crystal  symmetry  theory  incompressibility [GPa]
CuGePSe  Pca21, orthorhombic  r²SCAN  77